Computed values

With DFT (LDA), we obtain for Hf1 N6 Ti4 (Cmcm) a volume of the unit cell (44 atoms) of 422.8 Å³ and a volume per atom of 9.610 Å³. With PET-OMat-S (machine-learned potential), we obtain for cubic Na₂S a volume of the unit cell (12 atoms) of 283.3 Å³. With MACE-MPA-0 (machine-learned potential), we obtain for monoclinic Na₂CO₃ a volume of the unit cell (24 atoms) of 294.0 Å³ and a volume per atom of 12.25 Å³. With SevenNet-l3i5 (machine-learned potential), we obtain for Al1 Cd1 In1 O4 (Imma) a volume of the unit cell of 352.1 Å³ and a number of atoms in the cell of 28. Calculations on Ga1 H4 In1 K2 (Amm2) with DFT (PBEsol) (remark: doubtful: two programs disagree under PBEsol) yield a volume of the unit cell of 308.6 Å³ and a number of formula units Z of 2. With DFT (r2SCAN), we obtain for NaGaH4 (I-4) a volume of the unit cell of 165.7 Å³, a number of formula units Z of 2 and a volume per atom of 13.81 Å³. With DFT (LDA), we obtain for Al1 Ge1 Li1 (F-43m) a volume of the unit cell (Z = 4) of 203.9 Å³. With DFT (r2SCAN), we obtain for Cu16 Rh4 Ta3 Ti1 (P-43m) a volume of the unit cell (24 atoms) of 302.2 Å³. Calculations on Hg2 Te5 Tl5 (C2/m) with r²SCAN+rVV10 yield a volume of the unit cell (Z = 2) of 810.2 Å³ and a volume per atom of 33.76 Å³. With PET-MAD-S 1.6 (machine-learned potential), we obtain for Co2 O4 Pd1 Pt1 (P2/m) a volume of the unit cell (8 atoms) of 81.88 Å³. Calculations on As1 I2 (P-1) with PBEsol+D3 yield a volume of the unit cell (6 atoms) of 194.9 Å³ and a volume per atom of 32.49 Å³. With DFT (r2SCAN), we obtain for Cu2 In1 Y1 (P6₃/mmc) a volume of the unit cell (Z = 2) of 148.4 Å³.